| Compound | Symmetry | Functional | Result |
|---|---|---|---|
| zinc telluride | - | DFT-PBE | cell volume V 236.2 Å³; number of atoms in the cell 8; volume per atom 29.53 Å³ |
| Na2LaBiTe3S | Pm, #6 | PET-OMat-S (machine-learned potential) | conventional cell volume 258.6 Å³; number of atoms in the cell 8 |
| Na2Fe2F7 | Imma, #74 | r2SCAN+U | cell volume V (Z = 4) 571.1 Å³ |
| Ba11Bi10 | I4/mmm, #139 | r2SCAN+rVV10 | unit-cell volume 3455 Å³; number of formula units Z 4 |
| EuAgP | P6_3/mmc, #194 | DFT-r2SCAN | cell volume V 132.8 Å³; number of atoms in the cell 6 |
| Ca6Se4S | C2 | MACE-MPA-0+D3(BJ) (machine-learned potential) | unit cell volume (22 atoms) 583.9 Å³ |
| GeZr3O8 | Amm2, #38 | MACE-MPA-0 (machine-learned potential) | unit-cell volume 276.0 Å³; number of formula units Z 2 |
| UTaO5F | P2_1/m, #11 | r2SCAN+rVV10 | cell volume 241.0 Å³; number of atoms in the cell 16; volume per atom 15.06 Å³ |
| titanium(III) oxychloride | Pmmn, #59 | HSE06+D3 | conventional cell volume (6 atoms) 98.88 Å³; volume per atom 16.48 Å³ |
| Li2SrPbSb2 | P-3m1, #164 | DFT-PBEsol | volume of the unit cell (6 atoms) 154.7 Å³ |
| Li2BiNbO6 | R3, #146 | PET-OMat-S (machine-learned potential) | unit-cell volume (hexagonal axes) 347.2 Å³; number of formula units Z 3 |
| ScPdCuGe2 | I-4m2 | HISS | cell volume V (10 atoms) 163.4 Å³; volume per atom 16.34 Å³ |